DFT results

r²SCAN gives RbNaPtH2 in R3m, No. 160 a unit cell volume (hexagonal axes) of 373.0 Å³ and a number of formula units Z of 3.

r²SCAN gives Ba2NbO4 in P4/mmm a unit cell volume of 225.4 Å³ and a number of atoms in the cell of 14.

GFN1-xTB (tight binding) predicts that SnSi4 in R3m, No. 160 has a unit cell volume (hexagonal axes, 30 atoms) of 710.6 Å³.

PBE gives In2W3O12 in R3, No. 146 a unit cell volume (hexagonal axes) of 1088 Å³ and a number of atoms in the cell of 51.

r²SCAN+D4 predicts that Hg3ZnCl4 in C2/m, No. 12 has a unit cell volume of 827.2 Å³ and a number of atoms in the cell of 32.

vdW-DF-cx gives SnGeSb4Te8 in C2/m, No. 12 a unit cell volume (28 atoms) of 893.1 Å³.

r²SCAN gives EuBO3 in R-3c, No. 167 a unit cell volume (hexagonal axes, 30 atoms) of 379.8 Å³.

optPBE-vdW gives CdSiBi2 in I-42d, No. 122 a unit cell volume (16 atoms) of 563.7 Å³ and a volume per atom of 35.23 Å³.

LDA predicts that Lu2PtAl3 in R-3m, No. 166 has a unit cell volume (hexagonal axes, Z = 3) of 316.1 Å³.

rVV10 predicts that Sn3F8 in P2_1/c, No. 14 has a unit cell volume (Z = 2) of 344.9 Å³ and a volume per atom of 15.68 Å³.

r²SCAN predicts that NaHF2 in R-3m, No. 166 has a unit cell volume (hexagonal axes) of 139.4 Å³ and a number of atoms in the cell of 12.

PBEsol predicts that Zr in Fm-3m (remark: doubtful) has a unit cell volume (4 atoms) of 89.10 Å³ and a volume per atom of 22.27 Å³.